monoclinic ZrNbTe4 [C2/m] by r2SCAN+rVV10 => permittivity at 633 nm (ε1) 3.5, permittivity at 633 nm (ε2) 7.2
tetragonal TiPt12In3 [P4/mmm] by DFT-r2SCAN => permittivity at 633 nm (ε1) 2.2, permittivity at 633 nm (ε2) 45
orthorhombic Ba3Pd2Zn9 [Immm] by DFT-r2SCAN => permittivity at 633 nm (ε1) -9.7, permittivity at 633 nm (ε2) 15
tetragonal CaCuP [I4_1md] by DFT-r2SCAN => permittivity at 633 nm (ε1) 15, permittivity at 633 nm (ε2) 18
SrAg2In5 [Immm] by DFT-r2SCAN => permittivity at 633 nm (ε1) -21, permittivity at 633 nm (ε2) 24
Zr2Ir3Si [R-3m] by DFT-r2SCAN => permittivity at 633 nm (ε1) 1.4, permittivity at 633 nm (ε2) 22
tetragonal YPt2Sn2 [P4/nmm] by DFT-r2SCAN => permittivity at 633 nm (ε1) -4.7, permittivity at 633 nm (ε2) 16
orthorhombic Rh2Si [Pnma] by DFT-r2SCAN => permittivity at 633 nm (ε1) -3.3, permittivity at 633 nm (ε2) 22
tetragonal Ti2VCu [P4/mmm] by DFT-r2SCAN => permittivity at 633 nm (ε1) 5.4, permittivity at 633 nm (ε2) 20
LaYSbO2 [I4mm] by DFT-r2SCAN => permittivity at 633 nm (ε1) 1.6, permittivity at 633 nm (ε2) 0.57
tetragonal CaNiSi3 [I4mm] by DFT-r2SCAN => permittivity at 633 nm (ε1) 3.3, permittivity at 633 nm (ε2) 16
orthorhombic Ba3Pt2Ag3 [Cmcm] by DFT-r2SCAN => permittivity at 633 nm (ε1) 1.2, permittivity at 633 nm (ε2) 10
hexagonal Y3Mg3RhPd2 [P-62m] by DFT-r2SCAN => permittivity at 633 nm (ε1) -7.9, permittivity at 633 nm (ε2) 12
orthorhombic ScZr2 [Cmcm] by DFT-r2SCAN => permittivity at 633 nm (ε1) -0.41, permittivity at 633 nm (ε2) 27
orthorhombic TaAg2Au8 [Immm] by DFT-r2SCAN => permittivity at 633 nm (ε1) -2.3, permittivity at 633 nm (ε2) 28
tetragonal Ta4Ir5 [I4/mmm] by DFT-r2SCAN => permittivity at 633 nm (ε1) 20, permittivity at 633 nm (ε2) 27
orthorhombic YRh [Cmcm] by DFT-r2SCAN => permittivity at 633 nm (ε1) -0.46, permittivity at 633 nm (ε2) 26
tetragonal Ir2CrAl [P4/mmm] by DFT-r2SCAN => permittivity at 633 nm (ε1) 4.4, permittivity at 633 nm (ε2) 24
tetragonal ZrAl2Si [I-4m2] by DFT-r2SCAN => permittivity at 633 nm (ε1) 17, permittivity at 633 nm (ε2) 27
Nb6FeGa2 [P-62m] by DFT-r2SCAN => permittivity at 633 nm (ε1) 0.38, permittivity at 633 nm (ε2) 26
tetragonal Ir4Zn5 [I4/mmm] by DFT-r2SCAN => permittivity at 633 nm (ε1) 3.3, permittivity at 633 nm (ε2) 19
tetragonal CrNi6Al [P4/mmm] by DFT-r2SCAN => permittivity at 633 nm (ε1) -13, permittivity at 633 nm (ε2) 34
orthorhombic CaRh3Ge6 [Cmcm] by DFT-r2SCAN => permittivity at 633 nm (ε1) 3.5, permittivity at 633 nm (ε2) 19
D019 MoRh3 by DFT-r2SCAN => permittivity at 633 nm (ε1) 5.5, permittivity at 633 nm (ε2) 58
trigonal Ba2PtBi6 [P-3m1] by r2SCAN+rVV10 => permittivity at 633 nm (ε1) -8.7, permittivity at 633 nm (ε2) 21
orthorhombic V2GaSn2 [Cmce] by DFT-r2SCAN => permittivity at 633 nm (ε1) 9.7, permittivity at 633 nm (ε2) 26
hexagonal CaNi4B [P6/mmm] by DFT-r2SCAN => permittivity at 633 nm (ε1) -5.2, permittivity at 633 nm (ε2) 18
orthorhombic MnB4 (manganese tetraboride) [Immm] by DFT-r2SCAN => permittivity at 633 nm (ε1) 15, permittivity at 633 nm (ε2) 8.5
tetragonal Ni12GeSb3 [P4/mmm] by DFT-r2SCAN => permittivity at 633 nm (ε1) -11, permittivity at 633 nm (ε2) 21
Sr2PtGe2 [C2/m] by DFT-r2SCAN => permittivity at 633 nm (ε1) 4.5, permittivity at 633 nm (ε2) 9.6
orthorhombic NbPt5Al4 [Pmmm] by DFT-r2SCAN => permittivity at 633 nm (ε1) -9.5, permittivity at 633 nm (ε2) 13
orthorhombic Zr2NiN [Cmcm] by DFT-r2SCAN => permittivity at 633 nm (ε1) -2.8, permittivity at 633 nm (ε2) 19